Computed values

crystal; space group; theory; result
Ge₅SiAs₄; C2/m; r²SCAN; "unit-cell volume 1216 Å³; number of formula units Z 4; volume per atom 30.39 Å³"
Fr3LaSb2O6; P-3m1; r²SCAN; unit-cell volume (Z = 1) 294.1 Å³
Ti₂W₃; R3̄m; EAM (force field); "unit-cell volume (hexagonal axes) 251.2 Å³; number of atoms in the cell 15"
NiRuAl₃; Cmmm; r2SCAN+rVV10; unit-cell volume (20 atoms) 260.5 Å³
ZnAl₃; P6̄m2; HSE; "unit-cell volume (Z = 1) 65.14 Å³; volume per atom 16.28 Å³"
diindium tritelluride (In₂Te₃); I4₁md; PET-OMAD-S (machine-learned potential); "unit-cell volume (20 atoms) 812.3 Å³; volume per atom 40.61 Å³"
Co₃Nb₄O₁₂F₂; R3̄m; PBE+U; "unit-cell volume (hexagonal axes) 832.9 Å³; number of formula units Z 3"
uranium diarsenide (UAs₂); P4/nmm; MACE-MPA-0 (a learned potential that was trained on PBE), at its own relaxed structure and not DFT's; unit-cell volume (Z = 2) 127.1 Å³
TiRuIrAl; F4̄3m; GGA-PBEsol; "unit-cell volume 220.0 Å³; number of atoms in the cell 16"
La₂Ni₂GeP; P6̄m2; MACE-MPA-0 (machine-learned potential); "unit-cell volume 122.8 Å³; number of atoms in the cell 6; volume per atom 20.46 Å³"
Ti2HfIr2CoAl2; P-4m2; HSE; unit-cell volume (Z = 1) 117.9 Å³
Rh2O3(II)-type aluminum oxide; -; GGA-PBEsol; "unit-cell volume 169.1 Å³; number of atoms in the cell 20"
bismuth oxyselenide (Bi₂O₂Se); I4/mmm; GGA-PBEsol; unit-cell volume (Z = 2) 182.3 Å³
UIrSi; Pnma; GGA-PBEsol; unit-cell volume (12 atoms) 207.9 Å³
Mo2Ir; P-6m2; r²SCAN; "unit-cell volume 90.90 Å³; number of formula units Z 2; volume per atom 15.15 Å³"
RbLiSb2O6; P-1; r2SCAN+rVV10; "unit-cell volume 275.6 Å³; number of formula units Z 2"
diantimony tetroxide (SbO₂); Fm3̄m; SevenNet-l3i5 (machine-learned potential); "unit-cell volume (12 atoms) 148.0 Å³; volume per atom 12.33 Å³"
NbW5Ga2; P-4m2; SevenNet-l3i5 (machine-learned potential); "unit-cell volume 128.7 Å³; number of formula units Z 1"
Ga₂Al₂PNSb₂; P2; r²SCAN; "unit-cell volume 169.9 Å³; number of formula units Z 1; volume per atom 21.24 Å³"
strontium niobium oxynitride (SrNbO₂N); I4cm; r2SCAN+rVV10; "unit-cell volume (Z = 4) 265.0 Å³; volume per atom 13.25 Å³"
TiTaO4; Cmmm; CHGNet 0.3.0 (machine-learned potential); unit-cell volume (12 atoms) 137.8 Å³
GaAl₃N₃P; Cm; HSE12; "unit-cell volume 203.8 Å³; number of formula units Z 2; volume per atom 12.74 Å³"
In2GaAlO6; P-6m2; revPBE+D3(BJ); "unit-cell volume 114.9 Å³; number of formula units Z 1; volume per atom 11.49 Å³"
NaSr₃Pd; I4mm; r2SCAN+SOC; "unit-cell volume 437.1 Å³; number of atoms in the cell 10"